First-principles data

Calculations on CuAu4Zn4 (I4/mmm) with r²SCAN yield a ρλ product along the least favorable axis of 9.89 ×10⁻¹⁶ Ω m².
Calculations on FePtSnO6 (P42nm) with r²SCAN+U yield a ρλ product along the least favorable axis of 248 ×10⁻¹⁶ Ω m².
With r²SCAN, we obtain for Ti3Nb2In (P4/mmm) a ρλ product along the least favorable axis of 43.5 ×10⁻¹⁶ Ω m².
Calculations on YbCoGe2 (Cmcm) with r²SCAN yield a ρλ product along the least favorable axis of 18.9 ×10⁻¹⁶ Ω m².
With r²SCAN, we obtain for Rh2GaAl (Pmma) a ρλ product along the least favorable axis of 18.6 ×10⁻¹⁶ Ω m².
Calculations on MnAl2 (Cmmm) with r²SCAN yield a ρλ product along the least favorable axis of 38.7 ×10⁻¹⁶ Ω m².
Calculations on V5WCr6 (Cmmm) with r²SCAN yield a ρλ product along the least favorable axis of 8.24 ×10⁻¹⁶ Ω m² and a transport spin polarisation of -28 %.
Calculations on ZrFeP (P4/nmm) with r²SCAN yield a ρλ product along the least favorable axis of 43.3 ×10⁻¹⁶ Ω m².
Calculations on Sc6RhZn2 (Immm) with r²SCAN yield a ρλ product along the least favorable axis of 44.6 ×10⁻¹⁶ Ω m².
With r²SCAN, we obtain for La2Pd2Sn (P4/mbm) a ρλ product along the least favorable axis of 22.8 ×10⁻¹⁶ Ω m².
With r²SCAN, we obtain for Y3Cu2Al4 (C2/m) a ρλ product along the least favorable axis of 30.3 ×10⁻¹⁶ Ω m².
With r²SCAN, we obtain for Sr5MgAg2 (I4/mcm) a ρλ product along the least favorable axis of 38.6 ×10⁻¹⁶ Ω m².